Simulation summary

cubic Cs2AgBiCl6 / G0W0+BSE / binding energy of the lowest direct exciton: 0.649 eV / refractive index at 589 nm with excitons: 2.108
monoclinic YScO4 (Cm, No. 8), +0.5% biaxial strain parallel to (001) / HSE06+BSE / binding energy of the lowest direct exciton: 1.086 eV / energy of the lowest bright exciton: 4.363 eV / refractive index at 589 nm with excitons: 2.119
trigonal ZrSi2O6 (P-31m, No. 162), same cell size and shape as ZrGe2O6 / HSE06+BSE / binding energy of the lowest direct exciton: 0.757 eV / energy of the lowest bright exciton: 4.299 eV / refractive index at 589 nm with excitons: 2.083
tetragonal BNbO4 (I-4, No. 82), same cell size and shape as BVO4 / HSE06+BSE / binding energy of the lowest direct exciton: 1.911 eV / energy of the lowest bright exciton: 4.463 eV / refractive index at 589 nm with excitons: 1.852
trigonal HfMoWO8 (P3m1, No. 156) / HSE06+BSE / binding energy of the lowest direct exciton: 1.528 eV / energy of the lowest bright exciton: 3.624 eV / refractive index at 589 nm with excitons: 2.012
orthorhombic Ba2TiSnO6 (Amm2, No. 38) / HSE06+BSE / binding energy of the lowest direct exciton: 0.624 eV / refractive index at 589 nm with excitons: 2.225
SnBr4 (I-42m) / HSE06+BSE / binding energy of the lowest direct exciton: 1.920 eV / energy of the lowest bright exciton: 2.562 eV
SrP2PtO6 (R-3), on the lattice of SrB2PtO6 / HSE06+BSE / binding energy of the lowest direct exciton: 0.748 eV / energy of the lowest bright exciton: 2.175 eV